CaC2O2N2 [R3c]; DFT-r2SCAN; vibrational free energy at 50 K 123 meV atom⁻¹; vibrational free energy at 100 K 122 meV atom⁻¹; vibrational free energy at 200 K 114 meV atom⁻¹; vibrational free energy at 298 K 102 meV atom⁻¹; vibrational free energy at 600 K 38 meV atom⁻¹; vibrational free energy at 1000 K -94 meV atom⁻¹
La4N2Te3 [Pnma]; r²SCAN+rVV10; vibrational free energy at 50 K 31 meV atom⁻¹; vibrational free energy at 100 K 26 meV atom⁻¹; vibrational free energy at 200 K 2 meV atom⁻¹; vibrational free energy at 298 K -31 meV atom⁻¹; vibrational free energy at 600 K -177 meV atom⁻¹; vibrational free energy at 1000 K -428 meV atom⁻¹
Cu3PSe3S [Cm]; DFT-r2SCAN; vibrational free energy at 50 K 32 meV atom⁻¹; vibrational free energy at 100 K 28 meV atom⁻¹; vibrational free energy at 200 K 8 meV atom⁻¹; vibrational free energy at 298 K -23 meV atom⁻¹; vibrational free energy at 600 K -159 meV atom⁻¹; vibrational free energy at 1000 K -399 meV atom⁻¹
low cordierite Al4Mg2Si5O18; DFT-r2SCAN; vibrational free energy at 50 K 96 meV atom⁻¹; vibrational free energy at 100 K 96 meV atom⁻¹; vibrational free energy at 200 K 90 meV atom⁻¹; vibrational free energy at 298 K 78 meV atom⁻¹; vibrational free energy at 600 K 13 meV atom⁻¹; vibrational free energy at 1000 K -125 meV atom⁻¹
Ag2SrSiSeS3 [P1]; DFT-r2SCAN; vibrational free energy at 50 K 33 meV atom⁻¹; vibrational free energy at 100 K 27 meV atom⁻¹; vibrational free energy at 200 K 3 meV atom⁻¹; vibrational free energy at 298 K -30 meV atom⁻¹; vibrational free energy at 600 K -176 meV atom⁻¹; vibrational free energy at 1000 K -427 meV atom⁻¹
ZrEuS3 [Pnma]; DFT-r2SCAN; vibrational free energy at 50 K 33 meV atom⁻¹; vibrational free energy at 100 K 29 meV atom⁻¹; vibrational free energy at 200 K 10 meV atom⁻¹; vibrational free energy at 298 K -20 meV atom⁻¹; vibrational free energy at 600 K -152 meV atom⁻¹; vibrational free energy at 1000 K -388 meV atom⁻¹
bronze-phase TiO2; DFT-r2SCAN; vibrational free energy at 50 K 73 meV atom⁻¹; vibrational free energy at 100 K 72 meV atom⁻¹; vibrational free energy at 200 K 66 meV atom⁻¹; vibrational free energy at 298 K 52 meV atom⁻¹; vibrational free energy at 600 K -24 meV atom⁻¹; vibrational free energy at 1000 K -180 meV atom⁻¹
InNiNb [F-43m]; DFT-r2SCAN; vibrational free energy at 50 K 34 meV atom⁻¹; vibrational free energy at 100 K 31 meV atom⁻¹; vibrational free energy at 200 K 14 meV atom⁻¹; vibrational free energy at 298 K -13 meV atom⁻¹; vibrational free energy at 600 K -138 meV atom⁻¹; vibrational free energy at 1000 K -363 meV atom⁻¹